K2MgBr2I2 [I4/mmm]
functional: r2SCAN
effective mass of electrons: 0.42 m_e

Lu₁₅YO₂₄ [C2]
functional: r2SCAN
effective mass of electrons: 0.46 m_e

CsNd₂CuSe₄ [Cmcm]
functional: r²SCAN+rVV10
effective mass of electrons: 0.57 m_e

double perovskite Ca₂FeWO₆
functional: r²SCAN+U
effective mass of electrons: 2.50 m_e

Ba3MgGe2O8 [P-3m1]
functional: r2SCAN
effective mass of electrons: 0.41 m_e

Mg2ZnHgTe4 [Aem2]
functional: r2SCAN
effective mass of electrons: 0.15 m_e

C9H12O3 [P-1]
functional: r²SCAN+rVV10
effective mass of electrons: 3.90 m_e

LiCd2GaTe4 [I-42m]
functional: r2SCAN
effective mass of electrons: 0.16 m_e

wurtzite BeSe [P63mc]
functional: WC
effective mass of electrons: 0.39 m_e

VBr₂ (vanadium(II) bromide) [P3̄m1]
functional: r²SCAN+U+rVV10
effective mass of electrons: 3.50 m_e

K₃Np₂PuS₆ [C2/m]
functional: r²SCAN+rVV10
effective mass of electrons: 4.00 m_e

tetragonal lanthanum vanadate
functional: SOGGA
effective mass of electrons: 1.18 m_e